Computed values

Calculations on vanadium(II) oxide (Pmmn, #59) with HSE yield a modulus of elasticity (HSE06) of 262 GPa, a shear modulus (HSE06) of 104 GPa and a K of 181.3 GPa.
With HSE, we obtain for HfZr2N4 (Pnma) a modulus of elasticity (HSE06) of 272 GPa, a modulus of elasticity in shear of 105.5 GPa, a bulk modulus calculated with the HSE06 hybrid functional of 216 GPa and a polycrystalline Poisson's ratio of 0.290.
Calculations on SnVO4 (Cmmm, #65) with HSE yield a modulus of elasticity (HSE06) of 315 GPa, a modulus of elasticity in shear of 123 GPa, a K of 243 GPa and a G_min of 58.0 GPa.